{"compound": "FrIrO₆Te", "space_group": "#74", "method": "r2SCAN", "energy above the hull (EAH) [meV per atom]": 0.0, "density [g/cc]": 8.00, "ΔH_f (incl. SOC) [eV atom⁻¹]": -1.174}